| Crystal | Space group | Theory | Result |
|---|---|---|---|
| ordered BaSn0.5Ge0.5 | No. 38 | r²SCAN | average QTAIM charge of Ba 1.16 e; average QTAIM charge of Sn -1.06 e; average QTAIM charge of Ge -1.27 e |
| Ca2AgZn6 | No. 225 | r²SCAN | average QTAIM charge of Ca 1.38 e; average QTAIM charge of Ag -0.67 e; average QTAIM charge of Zn -0.35 e |